First-principles data

Task: estimate the r2SCAN meta-GGA result for the (001) surface of Hf2Pt3 (I4/mmm) (ending in Pt over Hf).
Answer: perpendicular relaxation of the outermost platinum atoms away from the slab's central plane 0.01 angstrom

Q: What does r2SCAN+rVV10 give for melt-quenched amorphous Si0.65La0.35O0.482N0.895 (remark: a learned potential made the glass)?
A: The high-frequency dielectric constant ε∞ is 4.31 and the zero-frequency dielectric constant is 16.1.